Within PET-OMat-S (machine-learned potential), ThTlInF6 (space group P-6) (biaxial ε∥ = -1.5%, (0001) plane) is found to have a lowest zone-center optical phonon frequency (negative if imaginary) of 11.61 1/cm. HfZr2NbO8 (space group I4/mmm) was studied in MACE-MPA-0 (machine-learned potential), where its lowest zone-center optical phonon frequency (negative if imaginary) equals -203.8 1/cm. Within MACE-MPA-0 (machine-learned potential), Sr3Li2Zn2Sb4 (space group P-3m1) is found to have a lowest zone-center optical phonon frequency (negative if imaginary) of 32.76 1/cm. Within DFT (LDA), Ti3In (space group I4/mmm) (uniaxial strain ε = -1% along [001]) is found to have a lowest zone-center optical phonon frequency (negative if imaginary) of 137.0 1/cm. TiPt5P (space group P4/mmm) was studied in HISS, where its lowest zone-center optical phonon frequency (negative if imaginary) equals 72.68 1/cm. β-Mn2V2O7 (space group C2/m) was studied in GAM, where its lowest zone-center optical phonon frequency (negative if imaginary) equals 62.72 1/cm. Within DFT-PBEsol, Pt2AgCu (space group P4mm) is found to have a lowest zone-center optical phonon frequency (negative if imaginary) of 86.14 1/cm, a ρph(300 K) in the ab plane of 7.549 μΩ-cm, a c-axis electron-phonon resistivity at 300 K of 12.29 μΩ-cm, a dimensionless electron–phonon coupling λel-ph of 0.299 and a mean free path of electrons at 300 K of 12.10 nm. Within PET-OMAD-S (machine-learned potential), Zr3WSi2 (space group Fmm2) is found to have a lowest zone-center optical phonon frequency (negative if imaginary) of 106.6 1/cm. Within DFT-HSE06, MgCd2SeSTe (space group Cm) (biaxial ε∥ = +3%, (001) plane) is found to have a lowest zone-center optical phonon frequency (negative if imaginary) of 52.71 1/cm. Within DFT-PBEsol, Y2ZnNiB2N2 (space group P-4m2) is found to have a lowest zone-center optical phonon frequency (negative if imaginary) of 141.4 1/cm, a ρph(300 K) in the ab plane of 16.41 μΩ-cm, a c-axis electron-phonon resistivity at 300 K of 31.95 μΩ-cm, a dimensionless electron–phonon coupling λel-ph of 0.430 and a mean free path of electrons at 300 K of 6.590 nm. Within PET-OMat-S (machine-learned potential), Hg5S4Se (space group Imm2) is found to have a lowest zone-center optical phonon frequency (negative if imaginary) of 24.22 1/cm. Within DFT (LDA), L12 AuCu3 (space group Pm-3m) is found to have a lowest zone-center optical phonon frequency (negative if imaginary) of 127.6 1/cm. cubic perovskite CsMgCl3 (space group Pm-3m) (at 1 GPa) was studied in DFT-PBEsol, where its lowest zone-center optical phonon frequency (negative if imaginary) equals 85.58 1/cm, its mean high-frequency relative permittivity equals 3.137, its static refractive index n(0) averaged over directions equals 1.771 and its linear birefringence (e-ray index minus o-ray index) equals 0.000. Within DFT-HSE06, B4PAsSb2 (space group Pmm2) (at a pressure of 6 GPa) is found to have a lowest zone-center optical phonon frequency (negative if imaginary) of 115.6 1/cm. Within DFT-r2SCAN, In2Al4P3Sb3 (space group P3m1) (biaxial ε∥ = -2%, (11-20) plane) is found to have a lowest zone-center optical phonon frequency (negative if imaginary) of 25.81 1/cm. PdPtAgGa (space group I4/mmm) (+2% biaxial strain in the (001) plane, other dimensions held) was studied in DFT-PBEsol, where its lowest zone-center optical phonon frequency (negative if imaginary) equals 74.77 1/cm. Within DFT-HSE06, Mn3Si (space group Pm-3n) (remark: doubtful) is found to have a lowest zone-center optical phonon frequency (negative if imaginary) of 59.06 1/cm. Within DFT-r2SCAN, w-BN (space group P63mc) (+1% biaxial strain in the (11-20) plane) is found to have a lowest zone-center optical phonon frequency (negative if imaginary) of 482.7 1/cm, an average lattice thermal conductivity at 300 K of 586.1 W/m-K, a κph(300 K) perpendicular to the c axis of 602.1 W/m-K, a lattice thermal conductivity parallel to c (300 K) of 554.0 W/m-K and a direction-averaged lattice contribution to the thermal conductivity at 300 K with every element isotopically pure of 1160 W/m-K. In the lab, unstrained BN (hexagonal, P63/mmc) shows a thermal conductivity of 390 W/(m K) (in the basal plane, 298 K, bulk) and a thermal conductivity of 1.7 W/(m K) (polycrystal, along c, 298 K, pyrolytic BN, textured). In the lab, unstrained BN (phase not stated) shows a thermal conductivity of 60 W/(m K) (ceramic, 298 to 373 K). Within DFT-HSE06, VPd3 (space group Pm-3m) (+2.25% uniaxial strain along [111]) (remark: not the ground state; doubtful) is found to have a lowest zone-center optical phonon frequency (negative if imaginary) of 101.0 1/cm. Within SevenNet-l3i5 (machine-learned potential), SrAgLiSi2 (space group I-4m2) is found to have a lowest zone-center optical phonon frequency (negative if imaginary) of 80.12 1/cm. Within DFT-r2SCAN, CaAl2O4 (space group P21/m) (-1.2% uniaxial strain along [100]) is found to have a lowest zone-center optical phonon frequency (negative if imaginary) of 161.4 1/cm, a mean high-frequency relative permittivity of 3.078 and a static refractive index n(0) averaged over directions of 1.754. In experiments on unstrained CaAl2O4 (P21/c), the refractive index is 1.643 (at 589 nm, single value). Within rVV10, NiSe (space group R-3m) (on the lattice of NiTe) is found to have a lowest zone-center optical phonon frequency (negative if imaginary) of 80.79 1/cm. beta-ZrSi was studied in HISS, where its lowest zone-center optical phonon frequency (negative if imaginary) equals 166.3 1/cm. KCd2InSe4 (space group I-42m) (biaxial ε∥ = +1%, (001) plane) was studied in DFT-r2SCAN, where its lowest zone-center optical phonon frequency (negative if imaginary) equals 42.12 1/cm.